silicon diselenide (I-42d) was studied in r2SCAN+D3(BJ), where its G_H equals 18.50 GPa, its isotropic Young's modulus in the Voigt–Reuss–Hill (VRH) scheme equals 45.50 GPa, its c11 equals 53.78 GPa, its c12 equals -0.50 GPa and its c13 equals 28.29 GPa.

CsLi2I3 (P-4m2) was studied in AM05, where its G_H equals 5.54 GPa, its isotropic Young's modulus in the Voigt–Reuss–Hill (VRH) scheme equals 14.42 GPa, its c11 equals 21.19 GPa, its c12 equals 5.66 GPa and its c13 equals 9.30 GPa.

Within EAM (force field), CoPt5Cu6 (P-62m) is found to have a G_H of 51.15 GPa, an isotropic Young's modulus in the Voigt–Reuss–Hill (VRH) scheme of 140.5 GPa, a maximum zone-centre phonon frequency ω_max of the modelled cell of 252.7 1/cm, an enthalpy of mixing ΔH_mix from the P63/mmc end members CoCu and PtCu of -21.06 meV/atom, a Poisson's ratio (Hill) of 0.373 and a polycrystalline longitudinal sound velocity of 4.025 km s⁻¹.

Within MACE-MPA-0 (machine-learned potential), Au4AgGa (Cmmm) is found to have a G_H of 12.59 GPa, an isotropic Young's modulus in the Voigt–Reuss–Hill (VRH) scheme of 36.34 GPa, a Poisson's ratio (Hill) of 0.444, a polycrystalline longitudinal sound velocity of 2.873 km s⁻¹, a S-wave velocity of the polycrystalline material of 0.915 km s⁻¹ and a Debye temperature from elastic constants of 118.8 K.

Pb2TiTaO6 (P4/mmm) was studied in PET-OMat-S (machine-learned potential), where its G_H equals 75.95 GPa, its isotropic Young's modulus in the Voigt–Reuss–Hill (VRH) scheme equals 198.6 GPa, its Poisson's ratio (Hill) equals 0.307, its polycrystalline longitudinal sound velocity equals 5.419 km s⁻¹, its S-wave velocity of the polycrystalline material equals 2.858 km s⁻¹ and its Debye temperature from elastic constants equals 402.5 K.

BiSbIn2O6 (R3) was studied in MACE-MPA-0+D3(BJ) (machine-learned potential), where its G_H equals 21.28 GPa, its isotropic Young's modulus in the Voigt–Reuss–Hill (VRH) scheme equals 57.94 GPa, its maximum zone-centre phonon frequency ω_max of the modelled cell equals 596.3 1/cm, its Poisson's ratio (Hill) equals 0.361, its polycrystalline longitudinal sound velocity equals 3.637 km s⁻¹ and its S-wave velocity of the polycrystalline material equals 1.696 km s⁻¹.

Ti6WAl5 (Cmmm) was studied in SevenNet-0 (machine-learned potential), where its G_H equals 21.97 GPa, its isotropic Young's modulus in the Voigt–Reuss–Hill (VRH) scheme equals 62.27 GPa, its Poisson's ratio (Hill) equals 0.417, its polycrystalline longitudinal sound velocity equals 5.477 km s⁻¹, its S-wave velocity of the polycrystalline material equals 2.064 km s⁻¹ and its Debye temperature from elastic constants equals 275.2 K.

Cd4ZnTe5 (R3m) was studied in PET-MAD-S 1.6+D3(BJ) (machine-learned potential), where its G_H equals 14.28 GPa, its isotropic Young's modulus in the Voigt–Reuss–Hill (VRH) scheme equals 38.42 GPa, its c11 equals 63.50 GPa, its c12 equals 30.59 GPa, its c13 equals 27.93 GPa and its c33 equals 72.71 GPa.

Within PET-OMat-S+D3(BJ) (machine-learned potential), TeAsBr (P3m1) is found to have a G_H of 14.40 GPa, an isotropic Young's modulus in the Voigt–Reuss–Hill (VRH) scheme of 35.33 GPa, an energy per atom referenced to the C2/m structure of -22.63 meV/atom and a Poisson's ratio (Hill) of 0.227.

ordered HgSe0.2Te0.8 (I-4m2) was studied in Stillinger-Weber (force field), where its G_H equals 15.04 GPa, its isotropic Young's modulus in the Voigt–Reuss–Hill (VRH) scheme equals 40.51 GPa, its c11 equals 65.96 GPa, its c12 equals 29.48 GPa, its c13 equals 36.50 GPa and its c33 equals 58.80 GPa.

KCaTa2O6 (Cmmm) was studied in SevenNet-0 (machine-learned potential), where its G_H equals 77.28 GPa, its isotropic Young's modulus in the Voigt–Reuss–Hill (VRH) scheme equals 200.2 GPa, its Poisson's ratio (Hill) equals 0.295, its polycrystalline longitudinal sound velocity equals 6.233 km s⁻¹, its S-wave velocity of the polycrystalline material equals 3.359 km s⁻¹ and its Debye temperature from elastic constants equals 474.5 K.

Ti6NiAs2 (P-62m) was studied in PET-OMat-S (machine-learned potential), where its G_H equals 68.46 GPa, its isotropic Young's modulus in the Voigt–Reuss–Hill (VRH) scheme equals 175.5 GPa, its c11 equals 229.8 GPa, its c12 equals 95.64 GPa, its c13 equals 93.66 GPa and its c33 equals 188.7 GPa.

Ag3AsSe4 (Pmn2_1) was studied in PET-MAD-S 1.6 (machine-learned potential), where its G_H equals 11.37 GPa, its isotropic Young's modulus in the Voigt–Reuss–Hill (VRH) scheme equals 31.06 GPa, its maximum zone-centre phonon frequency ω_max of the modelled cell equals 263.1 1/cm, its Poisson's ratio (Hill) equals 0.365, its polycrystalline longitudinal sound velocity equals 3.017 km s⁻¹ and its S-wave velocity of the polycrystalline material equals 1.389 km s⁻¹.

Within PET-OMAD-S (machine-learned potential), Ag8Al (I4/mmm) is found to have a G_H of 38.39 GPa, an isotropic Young's modulus in the Voigt–Reuss–Hill (VRH) scheme of 103.5 GPa, a c11 of 174.4 GPa, a c12 of 71.29 GPa, a c13 of 96.93 GPa and a c33 of 146.3 GPa.

Within GGA-PBEsol, Cd2Hg3STe4 (Cm) is found to have a G_H of 14.23 GPa, an isotropic Young's modulus in the Voigt–Reuss–Hill (VRH) scheme of 38.50 GPa, a Poisson's ratio (Hill) of 0.353, a polycrystalline longitudinal sound velocity of 2.984 km s⁻¹, a S-wave velocity of the polycrystalline material of 1.422 km s⁻¹ and a Debye temperature from elastic constants of 149.5 K.

Cd2Hg2SeTe3 (Pmm2) was studied in Stillinger-Weber (force field), where its G_H equals 18.43 GPa, its isotropic Young's modulus in the Voigt–Reuss–Hill (VRH) scheme equals 48.61 GPa, its Poisson's ratio (Hill) equals 0.319, its polycrystalline longitudinal sound velocity equals 3.146 km s⁻¹, its S-wave velocity of the polycrystalline material equals 1.623 km s⁻¹ and its Debye temperature from elastic constants equals 169.9 K.